Compound & Symmetry & Theory & Result \\
\hline
Ga1 In4 P1 Sb4 & Cm & GGA-PBEsol & unit-cell volume 626.7 Å³; number of atoms in the cell 20; volume per atom 31.33 Å³ \\
Ca1 Te3 & Aea2 & LDA & volume of the unit cell 490.3 Å³; number of formula units Z 4 \\
C3 Si4 & R-3m & AM05 & cell volume (hexagonal axes) 229.3 Å³; number of atoms in the cell 21 \\
LuRu & Pm-3m & LDA & unit cell volume 34.38 Å³; number of formula units Z 1 \\
Ca1 Ir1 Zn1 & Imma & r²SCAN & unit cell volume (12 atoms) 214.0 Å³ \\
Co1 K1 O2 & I-42d & r²SCAN+U+rVV10 & unit-cell volume (16 atoms) 231.5 Å³ \\
thenardite-type Cd2SiO4 & - & GGA-PBEsol & conventional cell volume (56 atoms) 697.4 Å³ \\
Au3 B1 Mg1 & Amm2 & r²SCAN & unit cell volume 165.7 Å³; number of atoms in the cell 10 \\
WC-type HfS & P-6m2 & GGA-PBEsol & unit-cell volume 33.28 Å³; number of formula units Z 1 \\
Nb1 P2 Ta1 & Imm2 & PET-MAD-S 1.6+D3(BJ) (machine-learned potential) & volume of the unit cell (8 atoms) 124.6 Å³; volume per atom 15.57 Å³ \\
Ge1 La4 P1 Te2 & Cmmm & GGA-PBEsol & unit cell volume (Z = 2) 486.2 Å³ \\
Al1 Lu1 Zn1 & Imma & GGA-PBE & unit cell volume (12 atoms) 226.2 Å³ \\